Simulation summary

In$_3$Ga$_2$Bi$_5$ (No. 160) (on the lattice of In3Ga2Sb5) was studied in r2SCAN meta-GGA, where its wavenumber of the lowest-lying optical phonon at the Brillouin zone centre (negative if imaginary) equals 12.66 cm-1. Within r2SCAN meta-GGA, Cu$_2$MnGa (No. 225) is found to have an average volume per atom of 13 Å³/atom. RaPb2AtF5 (P4/nmm) was studied in r2SCAN meta-GGA, where its average volume per atom equals 21 Å³/atom. Ta$_3$CP (No. 63) was studied in r2SCAN meta-GGA, where its volume-specific absorption cross-section σ$_{abs}$/V of a small sphere in H₂O (400–700 nm) equals 15 μm²/μm³ and its volume-specific absorption cross-section σ$_{abs}$/V of a small sphere in H₂O (700–1350 nm) equals 4.6 μm²/μm³. SrGa$_2$SnO$_6$ (No. 148) was studied in r2SCAN meta-GGA, where its E(VB) − E(VB−1) equals 0.00 eV. TlMn$_3$S$_5$ (No. 2) was studied in r2SCAN meta-GGA, where its Fermi-level DOS projected onto Tl 6s orbitals (per eV per Tl atom) equals 0.011, its Fermi-level DOS projected onto Tl 6p orbitals (per eV per Tl atom) equals 0.045, its Fermi-level DOS projected onto Mn 3d orbitals (per eV per Mn atom) equals 0.13 and its Fermi-level DOS projected onto S 3p orbitals (per eV per S atom) equals 0.12. Within r²SCAN+rVV10, RhTiTe$_4$ (No. 12) is found to have an average volume per atom of 27 Å³/atom. Within DD-RSH-CAM, interstitial H in Ga3AlO6 (R-3) is found to have an E(+/-) - E$_{VBM}$ of 6.12 eV and an E$_{CBM}$ - E(+/-) of 0.64 eV. Y7Ru2Te2 (Imm2) was studied in r2SCAN meta-GGA, where its enthalpy of formation equals -0.8 eV/atom. P63mc GaN(11-20) on R-3m CaCN2(01-12) was studied in r²SCAN+rVV10, where its work of separation equals 0.803 J m-2, its minimum interfacial distance equals 2.07 Å and its interface dipole Δ equals 1.05 eV. Within HSE06 hybrid DFT, ZnWN2 (P63mc) is found to have a calculated minimum direct energy gap of 1.89 eV, a density ρ of 10.97 g/cm3 and a decomposition energy (negative if stable) of 5 meV per atom. Within r2SCAN meta-GGA, VGa(100) surface (No. 123) (V termination above Ga and, on the other side, Ga termination above V) is found to have an average surface energy of 1.85 J m-2 and an average isotropic surface stress (positive = tensile) of 0.5 N/m. Within HSE06 hybrid DFT, layered LiMoO2 (R-3m) (at 2 GPa) is found to have a wavenumber of the lowest-lying optical phonon at the Brillouin zone centre (negative if imaginary) of 267.5 cm-1. BaSr$_2$NiSi$_2$O$_8$ (No. 164) was studied in PBEsol+DMFT, where its maximum dynamically screened moment of a d shell in the paramagnetic state equals 1.888 μB and its highest instantaneous on-site magnetic moment of the d electrons equals 1.918 μB. Within r²SCAN+U+rVV10 and PBEsol+U, W6PCl17 (C2) is found to have an effective e$_{33}$ along the optimum direction of 0.14 C m⁻², a maximum longitudinal piezoelectric coefficient d$_{33}$* of 5.0 pC/N, a max. piezo charge constant d (shear mode) of 9.3 pC/N, a magnitude of d$_h$ of 5.4 pC/N, a largest longitudinal piezoelectric voltage constant of 89.3 mV m/N and a square of the maximum thickness-mode electromechanical coupling factor of 1.3 %. Within r2SCAN meta-GGA, TiPd12Al3 (P4/mmm) is found to have a mean imaginary part of the interband dielectric function from 800 to 2500 nm of 38. Ce$_2$Ru$_2$Tl (No. 65) was studied in r2SCAN meta-GGA, where its calculated E$_{gap}$ equals 0.0 eV. Within r²SCAN+rVV10, 1L-PtTe$_2$ contacted by NiAl (110) is found to have an unrelaxed separation energy per unit area of 1.08 J m-2, a height of the monolayer above the substrate surface of 2.55 Å, a WF of the contact of 4.91 eV and a vacuum level (VL) shift due to the added sheet of -0.308 eV. Within r²SCAN+U+rVV10, TiF$_4$ (No. 19) is found to have an average volume per atom of 12 Å³/atom. CaMgPuO$_6$ (No. 163) was studied in r2SCAN meta-GGA, where its ΔE$_{hull}$ equals 163 meV per atom, its cohesion energy equals 5.17 eV/atom, its density ρ equals 5.54 g/cm3 and its SOC-corrected formation energy equals -2.580 eV/atom. Within r2SCAN meta-GGA, Fe$_3$Co$_2$Ir$_3$ (No. 99) is found to have a net magnetic moment μ of 2.1 μ_B/atom. N-type carriers in ZnZrO$_3$ (No. 167) was studied in r²SCAN + spin-orbit coupling, where its Seebeck coefficient (1e+18 cm⁻³ doping, 600 K) equals -498 μV/K, its Seebeck coefficient (1e+19 cm⁻³ doping, 600 K) equals -303 μV/K, its Seebeck coefficient (1e+20 cm⁻³ doping, 600 K) equals -130 μV/K and its Seebeck coefficient (1e+21 cm⁻³ doping, 600 K) equals -84 μV/K. WC-type MoC (+1% biaxial strain in the (0001) plane) was studied in HSE03, where its wavenumber of the lowest-lying optical phonon at the Brillouin zone centre (negative if imaginary) equals 527.4 cm-1. YZrAl$_6$ (No. 123) was studied in r2SCAN meta-GGA, where its enthalpy of formation equals -0.5 eV/atom. Nb$_2$Mn$_4$Si$_5$ (No. 72) was studied in DFT (PBEsol), where its maximum atomic magnetic moment μ$_{max}$ equals 1.48 μB, its magnetisation μ$_{0M}$ equals 0.00 T, its abs((N_↑ − N_↓)/(N_↑ + N_↓)) at E$_F$ equals 0.00 % and its energy of the lowest non-ferromagnetic order relative to the ferromagnetic state equals -11 meV per magnetic atom. amorphous 34.2In$_2$O$_3$·29.5ZnO·24.2SnO$_2$·12.1HfO$_2$ was studied in r²SCAN+rVV10 (remark: a learned potential made the glass), where its ε$_∞$ equals 4.37 and its ε(0) equals 16.8. Within r²SCAN with HSE06 band edges, Li on Ca's site in CaZn3O4 (Cm) (in the growth that favours it most) is found to have a formation energy in the +1 charge state with the Fermi level at the valence band maximum of -0.11 eV, a formation energy in the 0 charge state with the Fermi level at the valence band maximum of 0.32 eV and a formation energy in the -1 charge state with the Fermi level at the valence band maximum of 1.56 eV. Sc2WO6 (P321) (at 300 K) was studied in r2SCAN meta-GGA, where its phonon thermal conductivity in the a direction inside one 100 nm grain equals 2.7 W m⁻¹ K⁻¹, its grain-interior phonon thermal conductivity parallel to b at 100 nm grain size equals 2.7 W m⁻¹ K⁻¹ and its lattice contribution to the thermal conductivity along c within one grain of size 100 nm equals 2.9 W m⁻¹ K⁻¹. Within HSE06 hybrid DFT, HfNb$_2$N (No. 129) is found to have a wavenumber of the lowest-lying optical phonon at the Brillouin zone centre (negative if imaginary) of 75.37 cm-1. Within r2SCAN meta-GGA, CaCoOS (No. 186) (at 600 K) is found to have a median mean free path (MFP) of heat-conducting phonons of 11 nm, a median group velocity of heat-carrying phonons of 2.9 km/s and a κ-weighted median phonon relaxation time of 3.6 ps. Co$_2$Ni$_8$Zn (No. 12) was studied in r2SCAN meta-GGA, where its magnetisation μ$_{0M}$ equals 0.86 T and its DOS spin polarization at E$_F$ equals -63 %. Within r2SCAN meta-GGA, Ba$_8$EuB$_6$N$_{12}$ (No. 221) is found to have a ΔE$_{hull}$ of 0.0 meV per atom, a cohesion energy of 5.42 eV/atom and a density ρ of 4.89 g/cm3.